r2SCAN gives Hf2CoCuGe2 [P3m1] a unit cell volume (Z = 1) of 93.90 Å³.
r2SCAN+U gives Na3Mn2SbO6 [C2/m] a unit cell volume (Z = 2) of 280.8 Å³.
HSE12 gives VTaGe4 [P-1] a volume of the conventional unit cell (6 atoms) of 90.48 Å³.
r2SCAN+rVV10 predicts that Nb2Ni3P4 [P-62m] has a cell volume (9 atoms) of 119.6 Å³ and a volume per atom of 13.29 Å³.
r2SCAN predicts that Sc5NiPd2 [Pbam] has a unit cell volume (Z = 2) of 305.8 Å³.
LDA gives LaLiGa [P63/mmc] a conventional cell volume (6 atoms) of 129.0 Å³.
r2SCAN gives SrSc2TiO6 [P4/mmm] a unit cell volume (10 atoms) of 125.1 Å³.
SevenNet-0 (machine-learned potential) predicts that Pt2Co2GeSi3 [Pm] has a unit cell volume of 111.1 Å³ and a number of formula units Z of 1.
r2SCAN gives Mg2TiSiN4 [Pmc21] a unit cell volume (Z = 2) of 182.0 Å³.
PET-OMat-S (machine-learned potential) gives In2SbAs [P-4m2] a volume of the conventional unit cell of 132.1 Å³, a number of formula units Z of 1 and a volume per atom of 33.03 Å³.
r2SCAN predicts that Sr4Pt2Pd [R-3m] has a cell volume V (hexagonal axes) of 595.0 Å³ and a number of formula units Z of 3.
r2SCAN+rVV10 predicts that Sr5In2Bi6 [Pbam] has a unit cell volume of 919.9 Å³, a number of formula units Z of 2 and a volume per atom of 35.38 Å³.
LDA gives InGa2AlAs4 [I-42m] a volume of the conventional unit cell of 375.6 Å³ and a number of formula units Z of 2.
r2SCAN+rVV10 gives C2H6N4Se2 [P21/c] a cell volume of 313.6 Å³ and a number of formula units Z of 2.
GFN1-xTB (tight binding) predicts that WMoSe4 [Cmm2] (remark: doubtful: it relaxed to a cell whose proportions differ from the given one's by over 8%) has a volume of the unit cell (12 atoms) of 233.7 Å³.
optPBE-vdW predicts that WMoRu2 [Pmmm] has a cell volume of 60.12 Å³ and a number of formula units Z of 1.
HSE06 gives LiZnN [Pnma] a unit cell volume (12 atoms) of 117.6 Å³.
r2SCAN+U predicts that RbBaBiF6 [P-6] has a unit cell volume of 147.5 Å³, a number of atoms in the cell of 9 and a volume per atom of 16.39 Å³.
PBEsol predicts that K2ScRuO6 [Fm-3m] has a cell volume (40 atoms) of 497.1 Å³ and a volume per atom of 12.43 Å³.
r2SCAN gives Mg3PI3 [Pm] a volume of the unit cell of 242.8 Å³ and a number of atoms in the cell of 7.
PBEsol predicts that V6WMo [Amm2] has a conventional cell volume of 216.9 Å³ and a number of formula units Z of 2.
PET-OMAD-S (machine-learned potential) predicts that Mg4SSe3 [Amm2] has a conventional cell volume of 403.2 Å³, a number of formula units Z of 2 and a volume per atom of 25.20 Å³.
PBEsol gives SrCaAgMg [P21/m] a unit-cell volume (8 atoms) of 245.5 Å³.
r2SCAN gives CrCoIr6 [P4/mmm] a unit cell volume of 109.4 Å³, a number of formula units Z of 1 and a volume per atom of 13.68 Å³.